Calculated properties

When a two-dimensional (2D) nanosheet of InBiS (#12) (1L nanosheet) is calculated with r2SCAN+D3(BJ), the cleaving energy is 0.35 J/m^2.
When Mg2TiSnO6 (R3) is calculated with r2SCAN meta-GGA (remark: signs depend on the cell's orientation), the piezoelectric charge constant (d11) is -1.4 pC/N, the piezoelectric charge constant (d14) is 0.7 pC/N, the piezoelectric charge constant (d15) is 9.2 pC/N, the piezoelectric charge constant (d22) is 3.0 pC/N, the piezoelectric charge constant (d31) is -0.5 pC/N and the piezoelectric charge constant (d33) is 2.3 pC/N.
We ran r2SCAN meta-GGA on beta-LiGaO2 and found that its average longitudinal optical (LO) phonon energy is 83 meV.
When TaNb14Sn (#123) is calculated with r2SCAN meta-GGA, the color coordinate L* is 80, the CIELAB a* (+ red, − green) is 6, the color parameter b* is 3 and the chroma (C*_ab) is 7.